Computed values

- W3Fe (Cmmm): r2SCAN nearest neighbours (W–Fe) 2.61 Å, nearest neighbours (W–W) 2.70 Å
- CoPd₁₂Sn₃ (No. 123): r2SCAN states at the Fermi level 0.46 per eV per atom
- Ca₄DyO(BO₃)₃ (No. 8): r2SCAN powder d 1.46 pm/V, largest d with pump and harmonic polarised alike 2.18 pm/V, Miller ratio 0.175 pm/V
- MoRu2Ni (P-6m2), at 3 GPa: WC volume 13.2 Å³ per atom